Calculated properties

formula  symmetry  functional  result
TlAu3S2  C2/m  r2SCAN meta-GGA  cell volume V (24 atoms) 612.3 Å³; volume per atom 25.51 Å³
rubidium aluminate (RbAlO<sub>2</sub>)  I-42d, no. 122  r2SCAN meta-GGA  unit-cell volume (Z = 4) 247.4 Å³; volume per atom 15.46 Å³
Ru<sub>4</sub>Si<sub>5</sub>O<sub>20</sub>  C2, no. 5  r2SCAN+rVV10  unit-cell volume 1337 Å³; number of formula units Z 4
LiBaZnF<sub>6</sub>  P312, no. 149  vdW-DF-cx  unit-cell volume 132.2 Å³; number of formula units Z 1; volume per atom 14.69 Å³